{"formula": "TaCrB2", "sg": "Pm, No. 6", "xc": "MACE-MPA-0 (machine-learned potential)", "volume of the unit cell [Å³]": 39.80, "number of formula units Z": 1, "volume per atom [Å³]": 9.949}
{"formula": "Ru2CoNi2Al5", "sg": "P4mm, No. 99", "xc": "DFT-r2SCAN", "volume of the unit cell [Å³]": 123.3, "number of formula units Z": 1}
{"formula": "Cs2LiFe2S4", "sg": "C2, No. 5", "xc": "DFT-r2SCAN", "volume of the unit cell (18 atoms) [Å³]": 462.6}
{"formula": "LiTlO2", "sg": "I41/amd, No. 141", "xc": "DFT-r2SCAN", "volume of the unit cell (16 atoms) [Å³]": 191.4}